DFT results

## AlGaZnRu [F-43m, cubic]
DFT (LDA) results
unit cell volume: 214.8 Å³
number of atoms in the cell: 16

## MoWSi₄C₆ [P3m1, trigonal]
DFT (PBEsol) results
unit cell volume: 133.4 Å³
number of atoms in the cell: 12

## PtW₃ [Pm-3n, cubic]
SevenNet-0 (machine-learned potential) results
unit cell volume: 128.3 Å³
number of atoms in the cell: 8

## Be₂ZnCdTe₄ [I-4, tetragonal]
r²SCAN+rVV10 results
unit cell volume: 424.5 Å³
number of formula units Z: 2

## Ba₇OTe₆ [R-3, rhombohedral]
r²SCAN+rVV10 results
unit cell volume (hexagonal axes, Z = 3): 1665 Å³

## Pt5SiAs [P4/mmm]
DFT (r2SCAN) results
unit cell volume: 109.3 Å³
number of formula units Z: 1
volume per atom: 15.62 Å³

## CdAuCs₃H₄ [I4/mcm, tetragonal]
r²SCAN+rVV10 results
unit cell volume: 1031 Å³
number of atoms in the cell: 36
volume per atom: 28.64 Å³

## zinc-blende beryllia
DFT (r2SCAN) results
unit cell volume (Z = 4): 54.93 Å³